First-principles data

Fe2Li2OSe3 (space group C2) was studied in r2SCAN, where its mass density equals 4.08 g/cm3 and its cohesive energy (E_coh) equals 3.91 eV atom⁻¹.
Within PBE, BaAsCl (space group Pnma) is found to have a formation enthalpy of -1.70 eV atom⁻¹.
Sb2H3P3O9 (space group P-1) was studied in an optimally tuned hybrid with spin-orbit coupling, where its calculated electronic band gap equals 6.25 eV.
Within HSE06, Cu4SI2 (space group P2_1) is found to have a calculated electronic band gap of 2.15 eV.
A 2D form of β-GaSe (2 ML) was studied in PET-MAD-S 1.6+D3(BJ) (machine-learned potential), where its cleaving energy equals 0.31 J m-2.
LiSbS2 (space group Cmc2_1) was studied in r²SCAN+rVV10, where its formation enthalpy equals -0.75 eV atom⁻¹.
Within r2SCAN, BiCd2VO6 (bismuth cadmium vanadium oxide) (space group Cmc2_1) is found to have a mass density of 6.88 g/cm3, an E_hull (compound itself excluded from the hull) of -5 meV atom⁻¹ and a cohesive energy (E_coh) of 4.42 eV atom⁻¹.
Within r2SCAN, YPtGa2 intermetallic (space group Cmcm) is found to have a formation enthalpy of -1.02 eV atom⁻¹.
Within HSE06, K4PtS2 (space group R-3m) is found to have a cell volume per atom of 30.7 Å^3/atom.
Within r2SCAN, Ni3W3SiP2 (space group P-62m) is found to have a bulk modulus of 272 GPa.
Within r2SCAN, AcI3 (actinium iodide) (space group P6_3/m) is found to have a r2SCAN electronic dielectric constant of 4.58.
Within PBEsol, δ-HfN (under biaxial strain of -1.2% in the (110) plane) is found to have an electron-phonon mass enhancement parameter λ of 0.698 and an electron MFP at 300 K of 6.385 nm.
Within r²SCAN, for the best-conducting or the mean polarisation, SrPtCd2 intermetallic (space group Cmcm) is found to have a lowest plasmon energy (best-conducting or mean polarization) of 8.28 eV.
Within at 0 K, the Pockels tensor, Ag3AsI6 (space group P-3) is found to have a largest linear electro-optic coefficient at constant strain of 0.00 pm/V, a maximum clamped electro-optic figure of merit n³r/ε (ε along the field) of 0.00 pm/V and a largest product of refractive index cubed and clamped Pockels coefficient of 0.00 pm/V.
As measured, KF (Fm-3m) has a bulk modulus of 30.5 GPa (rocksalt, 293 K). B1 KF was studied in PBE, where its bulk modulus equals 30 GPa.
Al4V2O11 (aluminum vanadium oxide) (space group P321) was studied in r²SCAN+U, where its calculated Eg (direct) equals 3.34 eV.